Calculated properties

Within r²SCAN, CaAu₂Ge₂ [I4/mmm, tetragonal] is found to have a cell volume of 204.4 Å³ and a number of formula units Z of 2.
Within PET-OMAD-S (machine-learned potential), Y₄Pt₄GaSn [P4/m, tetragonal] is found to have a unit cell volume (10 atoms) of 209.3 Å³ and a volume per atom of 20.93 Å³.
CrMoO₆ [P4/mmm, tetragonal] was studied in r²SCAN, where its unit cell volume equals 101.8 Å³ and its number of atoms in the cell equals 8.
ZrTiC [R3m, rhombohedral] was studied in r²SCAN, where its cell volume (hexagonal axes, Z = 3) equals 136.5 Å³ and its volume per atom equals 15.17 Å³.
Pd₄SnAs [P2₁/m, monoclinic] was studied in r²SCAN, where its unit cell volume equals 199.0 Å³ and its number of atoms in the cell equals 12.
Ta₂O₅ [Pmmn, orthorhombic] was studied in SevenNet-l3i5+D3(BJ) (machine-learned potential), where its unit cell volume equals 196.3 Å³ and its number of formula units Z equals 2.
Within PBEsol, MgZnSSe [P3m1, trigonal] is found to have a unit cell volume (8 atoms) of 180.0 Å³.
Sn₂CoNi₉ [P4/mmm, tetragonal] was studied in r²SCAN, where its volume of the conventional unit cell equals 143.7 Å³ and its number of formula units Z equals 1.
PdPt2Te6 [R-3] was studied in PBEsol, where its cell volume (hexagonal axes) equals 652.0 Å³, its number of atoms in the cell equals 27 and its volume per atom equals 24.15 Å³.
Within PET-OMat-S (machine-learned potential), CoGe₂ [C2/m, monoclinic] is found to have a conventional cell volume (Z = 4) of 177.0 Å³.
In₂Ga₂P₃Sb [Cm, monoclinic] was studied in PET-OMat-S (machine-learned potential), where its cell volume equals 411.7 Å³, its number of atoms in the cell equals 16 and its volume per atom equals 25.73 Å³.
Within r2SCAN+rVV10, WOCl₄ [I4, tetragonal] is found to have a unit cell volume of 277.2 Å³ and a number of formula units Z of 2.
Within r²SCAN, MnPt₅ [Cmmm, orthorhombic] is found to have a cell volume of 181.2 Å³, a number of atoms in the cell of 12 and a volume per atom of 15.10 Å³.
Within MACE-MPA-0 (machine-learned potential), K₂PbSn₂Se₄ [C2/m, monoclinic] is found to have a cell volume V (18 atoms) of 586.8 Å³ and a volume per atom of 32.60 Å³.
Within rev-vdW-DF2, Zr₂N [P4₂/mnm, tetragonal] is found to have a cell volume V (Z = 2) of 96.06 Å³.
Within r²SCAN, Ca₄CdO₅ [I4/m, tetragonal] is found to have a conventional cell volume (20 atoms) of 271.8 Å³.